## ScSe2 in P-1, atomically thin sheet, 2L
PET-OMAD-S+D3(BJ) (machine-learned potential) results
cleavage energy: 0.71 J/m²

## Bi2SSe2 in R3m, atomically thin sheet, 2L
r2SCAN+rVV10 results
cleavage energy: 0.31 J/m²

## AgC4N3 in Ima2, atomically thin sheet, 2L
r2SCAN+D3(BJ) results
cleavage energy: 0.31 J/m²

## CeH2P2O6 in P-3m1, atomically thin sheet, 3L
MACE-MPA-0+D3(BJ) (machine-learned potential) results
cleavage energy: 0.35 J/m²

## LaTe2S in Cmcm, atomically thin sheet, 1 monolayer
rVV10 results
remark: doubtful
cleavage energy: 0.50 J/m²

## SbSe2 in C2/m, atomically thin sheet, 1 monolayer
rVV10 results
cleavage energy: 0.46 J/m²

## InGe6Te8 in R-3, sheet, 2 layers
rev-vdW-DF2 results
cleavage energy: 0.41 J/m²

## Ge2Te3 in R-3m, atomically thin sheet, 1 monolayer
r2SCAN+rVV10 results
cleavage energy: 0.36 J/m²